Calculated properties

crystal; space group; theory; result
Pd₂AuCuSn₄; P3̄m1; r2SCAN+rVV10; unit cell volume (8 atoms) 160.1 Å³
VSi; Fm-3m; DFT-LDA; "unit cell volume 110.6 Å³; number of atoms in the cell 8; volume per atom 13.82 Å³"